VSn2PtS8 (Cm, no. 8) / HSE06+D3(BJ) (remark: another spin order may be lower) / total magnetic moment per formula unit: 1.00 μB
Mg3Al4As6S8Cl2 (P-3m1) / r²SCAN+rVV10 / total magnetization per formula unit: 0.00 μ_B
HfSe2Br2 (C2/m, no. 12) / HSE06+D3 / total magnetic moment: 0.00 μB per formula unit
MnPt5As (P4/mmm, no. 123) / DFT (LDA) / total magnetic moment: 4.41 μB per formula unit
KEuHfNbO6 (F-43m, no. 216) / LAK (remark: another spin order may be lower) / net moment: 7.00 μB/formula unit
Cu2MnZrTe4 (Fmm2, no. 42) / DFT-r2SCAN / net magnetic moment: 0.00 μB per formula unit
Rh3Ga2Ge5 (I4/mmm, no. 139) / DFT-r2SCAN / total spin moment: 0.00 μB/formula unit
BaMoP2O8 (C2/m, no. 12) / WC (remark: other calculations of this phase find no net moment) / total spin moment: 2.00 μB/formula unit
BeCr2S4 (Pnma, no. 62) / DFT-r2SCAN / magnetic moment per formula unit: 6.00 μB
Ti3CuZn2 (P4/mmm, no. 123) / DFT-PBEsol (remark: doubtful) / net moment: 0.34 μB/formula unit
Ce2ThO6 (Immm) / DFT-r2SCAN / total spin moment: 0.00 μB per formula unit
BaSi4O9 (P-6c2) / DFT-r2SCAN / total magnetization: 0.00 μB per formula unit
Sc2Ta3Ir5 (Pmma, no. 51) / DFT-r2SCAN / total spin moment: 0.00 μB/formula unit
Ba2RuSnO6 (P4/mmm, no. 123) / DFT-PBEsol (remark: doubtful) / total spin moment: 0.34 μB/formula unit
SrCuIO6 (R3, no. 146) / r²SCAN+rVV10 (remark: the magnetic order is undecided) / total magnetization per formula unit: 2.00 μ_B
Li2AgP2O7 (C2/c) / DFT-r2SCAN / total magnetic moment: 0.00 μB per formula unit
Sr4Al6O11Te (Cm, no. 8) / DFT-r2SCAN / total magnetic moment: 0.00 μB per formula unit
CuMnVO5 (C2/c, no. 15) / DFT-r2SCAN / total magnetization: 0.00 μB per formula unit
NaPd2AuSb (P4/nmm, no. 129) / DFT-PBE / total magnetic moment per formula unit: 0.00 μB
CoGaSn2Sb3 (P-1, no. 2) / r²SCAN+rVV10 / magnetic moment: 0.01 μB/formula unit
IrNi3 (Imm2, no. 44) / DFT-PBEsol / net moment: 2.17 μB/formula unit
PbZnO2 (Pnma) / DFT-HSE06 / magnetic moment per formula unit: 0.00 μB
kesterite Ag2CdSnSe4 / DFT-r2SCAN / total magnetic moment: 0.00 μB/formula unit
LiSb2 (Fm-3m) / DFT-r2SCAN / magnetic moment per formula unit: 0.00 μB